First-principles data

At the r²SCAN level, Sr3CuAg3 (C2/m) shows a Fermi-level DOS projected onto Sr 4d orbitals (per eV per Sr atom) of 0.69, a Fermi-level DOS projected onto Cu 3d orbitals (per eV per Cu atom) of 0.061 and a Fermi-level DOS projected onto Ag 4d orbitals (per eV per Ag atom) of 0.031.
At the r2SCAN+rVV10 level, RbHgCl₃ (C2/m, monoclinic) shows a Rb 4p PDOS per atom integrated over occupied states of 6.0, a VBM-referenced center of mass of the occupied Rb 4p partial DOS of -8.50 eV, a Hg 5d PDOS per atom integrated over occupied states of 10, a VBM-referenced center of mass of the occupied Hg 5d partial DOS of -5.06 eV, a Cl 3p PDOS per atom integrated over occupied states of 5.6 and a VBM-referenced center of mass of the occupied Cl 3p partial DOS of -1.19 eV.
At the HSE06 level, nickel in an interstitial position in SiN₁.₃₃₃ glass (mean of the individual site values) (remark: this method failed its lab check in oxides; a learned potential made the glass; often metastable; the carrier often lies away from the defect) shows a (3+/2+) defect level above the top of the valence band of -0.39 eV and a (3+/2+) defect level below the bottom of the conduction band of 4.60 eV.
At the PBE+U level, EuIr₂SiGe (P4/nmm, tetragonal) shows a maximum local spin moment of 6.670 Bohr magnetons.
According to GGA-PBEsol, TlZnRhI6 (P312) (on the lattice of TlCdRhI6) has a lowest Γ-point phonon frequency excluding acoustic modes (imaginary reported as negative) of 21.54 cm-1.
According to r²SCAN, Pt₃Au₂Ga₂ (R3̄m, rhombohedral) has a Pt–Ga nearest-neighbor distance of 2.50 angstrom and a Pt–Au nearest-neighbor distance of 2.81 angstrom.
According to DD-RSH-CAM, chlorine substituting for oxygen in Ba₄Sb₆O₁₉ (I23, cubic) (crystallographic site 2a located at 0, 0, 0) (remark: further charges may be stable) has a (+/0) defect level above the top of the valence band of 4.23 eV and a (+/0) defect level below the bottom of the conduction band of 0.05 eV.
At the r²SCAN level, U3TaC4 (P2/c) shows a magnetic moment per atom of 0.31 μ_B/atom.
According to r2SCAN + spin-orbit coupling, ordered In₀.₂₅Al₀.₇₅As (P4̄3m, cubic) has a valence-band Δ_SO of 0.31 eV, a spin-orbit-induced spin splitting in the valence band of 0.00 meV and a spin-orbit-induced spin splitting in the conduction band of 0.00 meV.
At the PET-OMat-S (machine-learned potential) level, LiVCoAl (F4̄3m, cubic) (biaxial ε_∥ = +2.4%, (001) plane) (remark: without LO-TO splitting) shows a maximum zone-center phonon frequency (no LO-TO splitting) of 494 cm-1.
According to r²SCAN, Ba₃CaIrO₆ (R3̄c, rhombohedral) has a mean Bader charge on barium atoms of 1.53 e, a mean Bader charge on calcium atoms of 1.51 e, a mean Bader charge on iridium atoms of 1.59 e and a mean Bader charge on oxygen atoms of -1.28 e.
At the r²SCAN level, V4Al5 (C2/m) shows a d ln μ/d ln V of the magnetic moment μ of 2.05 and a modulus of hydrostatic compression of 117 GPa.